Simulation summary

## FeHfCl6 in P-31c, temperature: 300
Boltzmann equation in PET-OMat, on a structure that the potential relaxed and DFT didn't results
remark: without scattering by spins
mean lattice thermal conductivity at 300 K by the Boltzmann equation in a learned potential: 1.08 W/(m K)
lattice thermal conductivity in its best direction at 300 K by the Boltzmann equation in a learned potential: 1.53 W/(m K)
mean lattice thermal conductivity with one isotope of each element at 300 K by the Boltzmann equation in a learned potential: 1.08 W/(m K)